When PdP2 [C2/c] is calculated with GW (G0W0 from r2SCAN), the quasiparticle weight at valence top is 0.75 and the quasiparticle weight at conduction bottom is 0.79.
When zinc blende ZnO is calculated with GW (G0W0 from r2SCAN), the quasiparticle weight at valence top is 0.75 and the quasiparticle weight at conduction bottom is 0.81.
When chalcopyrite CuFeS2 is calculated with GW (G0W0 from r2SCAN), the quasiparticle weight at valence top is 0.67 and the quasiparticle weight at conduction bottom is 0.59.
We ran GW (G0W0 from r2SCAN) on CuNiO2 [C2/m] and found that its quasiparticle weight at valence top is 0.68 and its quasiparticle weight at conduction bottom is 0.64.